Q: What does r2SCAN+rVV10 give for C6H10F6N2Si [P2/c, No. 13]?
A: The electron mass (at 6° from the normal to the ab plane) is 1.6 m_e and the electron mass (at 6° from a) is 2.6 m_e.

Task: estimate the r2SCAN result for barium zirconium oxide (BaZrO3) [R-3c, No. 167].
Answer: static dielectric constant 53.3
When BaZrO3 (cubic perovskite, Pm-3m) is measured, the static permittivity is 43.

Task: estimate the r2SCAN+rVV10 result for Rb4Ce3SmS8 [R-3m, No. 166].
Answer: electron effective mass 1.10 m_e

Task: estimate the r2SCAN+rVV10 result for Ba2CuZn [P6_3/mmc, No. 194].
Answer: volume 36.9 Å³/atom

Q: What does r2SCAN give for K2ThMo3O12 [C2/c, No. 15]?
A: The electron effective mass is 6.50 m_e.

Q: What does r2SCAN+rVV10 give for Sr2RhIrSi2 [P-4m2] (remark: metallic, and in good metals electrons carry most of the heat)?
A: The bulk over shear modulus is 1.21, the longitudinal sound speed is 3.88 km/s, the transverse sound speed is 2.43 km/s, the mean sound speed is 2.68 km/s, the Debye temperature is 276 K and the minimum lattice thermal conductivity is 0.58 W/(m K).

Task: estimate the r2SCAN result for a Sb vacancy defect paired with an interstitial H atom in gallium(III) antimonide-I (remark: v_Sb–H_i(-1) can rearrange into a lower defect; v_Sb–H_i(-3) can rearrange into a lower defect; v_Sb–H_i can rearrange into a lower defect; at or just beyond a band edge in HSE06).
Answer: transition level above valence band (-1/-3) 0.61 eV

Q: What does r2SCAN give for Mg2Mn3TiS8 [C2/m]?
A: The plasma frequency is 1.41 eV, the rms Fermi velocity is 2.68 ×10⁵ m/s, the resistivity times mean free path is 69.8 ×10⁻¹⁶ Ω m², the lowest plasma frequency is 1.06 eV, the highest plasma frequency is 1.87 eV and the resistivity times mean free path along best axis is 43.0 ×10⁻¹⁶ Ω m².

Task: estimate the r2SCAN result for BaAl2PtAu [I4mm, No. 107].
Answer: resistivity from phonons at 300 K (in the basal plane) 22.44 μΩ cm, resistivity from phonons at 300 K (along c) 84.12 μΩ cm, electron-phonon coupling constant λ 0.684 and electrons' mean free path at 300 K 4.585 nm

Task: estimate the HSE06 with spin–orbit coupling result for n-type carriers in LaTa3O9 [Pnma, No. 62].
Answer: Seebeck coefficient at 300 K (doping 1e+18 per cm³) -675 μV/K, Seebeck coefficient at 300 K (doping 1e+19 per cm³) -476 μV/K, Seebeck coefficient at 300 K (doping 1e+20 per cm³) -278 μV/K and Seebeck coefficient at 300 K (doping 1e+21 per cm³) -79 μV/K

Task: estimate the SOGGA result for Sn4SiGe3 [Cm, No. 8] (+1% uniaxial strain along [001]).
Answer: volume 27.9 Å³/atom

Task: estimate the r2SCAN result for Ca2Au4Ga3Al [P-4m2, No. 115].
Answer: absorption of a small sphere in water (400 to 700 nm) 24 μm²/μm³ and absorption of a small sphere in water (700 to 1350 nm) 5.0 μm²/μm³

Q: What does r2SCAN+rVV10 give for C8H6Cd2I4N4 [P21/c]?
A: The field gradient Vzz (Cd) is -2.22 ×10²¹ V/m² and the field gradient's asymmetry (Cd) is 0.50.

Task: estimate the r2SCAN result for Ba2Au3Sn4Sb [P-4m2, No. 115].
Answer: electrons per atom (filled shells, Sn 5p) 3.0, band centre from the Fermi level (filled shells, Sn 5p) -2.98 eV, electrons per atom (filled shells, Sb 5s) 1.7, band centre from the Fermi level (filled shells, Sb 5s) -9.72 eV, electrons per atom (filled shells, Sb 5p) 3.5 and band centre from the Fermi level (filled shells, Sb 5p) -3.72 eV

Task: estimate the r2SCAN shifted to the HSE06 gap result for sodium trifluorocuprate (NaCuF3) [P2_1/c, No. 14].
Answer: refractive index at long wavelengths 1.53, electronic permittivity 2.33, refractive index at 589 nm 1.55, birefringence at long wavelengths 0.043, birefringence at 589 nm 0.051 and Abbe number 27

Task: estimate the r2SCAN+rVV10 result for LiTl2InCl6 [Fm-3m, No. 225].
Answer: elastic constant (C11) 53.7 GPa, elastic constant (C12) 20.8 GPa and elastic constant (C44) 17.4 GPa

Q: What does HSE06 give for InAsTe3 [P21/m]?
A: The volume is 31.1 Å³/atom.

Q: What does r2SCAN+U give for FeW3(PO4)6 [P1, No. 1]?
A: The elastic constant (C44) is 56.4 GPa, the elastic constant (C55) is 51.4 GPa, the elastic constant (C66) is 49.2 GPa, the elastic constant (C14) is -14.7 GPa, the elastic constant (C15) is 10.3 GPa and the elastic constant (C16) is -1.8 GPa.

Q: What does r2SCAN give for CuMnNbS4 [Imma, No. 74]?
A: The resistivity times mean free path along worst axis is 38.2 ×10⁻¹⁶ Ω m².

Q: What does r2SCAN give for a neutral interstitial H atom in PtNi3 [Cmmm, No. 65] (32-atom cell, Ni-rich)?
A: The formation energy is 0.49 eV.

Task: estimate the r2SCAN result for an interstitial H atom in PdIn2 [Fm-3m, No. 225].
Answer: binding energy of one added H atom -0.66 eV, volume that one added H atom takes up 3.4 Å³ and change of the cell's net moment with one H atom added 0.00 μB

Task: estimate the r2SCAN result for LaRuZnGa2 [P4/mmm, No. 123].
Answer: elastic constant (C11) 256 GPa, elastic constant (C12) 24.1 GPa, elastic constant (C13) 22.1 GPa, elastic constant (C33) 231 GPa, elastic constant (C44) 16.6 GPa and elastic constant (C66) 19.4 GPa

Task: estimate the r2SCAN+rVV10 result for Gd7CoI12 [P1, No. 1] (remark: may be too low, without LO-TO splitting).
Answer: highest phonon frequency 231 cm-1

Q: What does r2SCAN+U give for La4Co3MnO12 [P-1, No. 2]?
A: The effective density of valence states at 300 K is 1.4e+19 per cm³, the distance to the next valence band of its spin is 0.01 eV and the distance to the valence top of the other spin is 0.33 eV.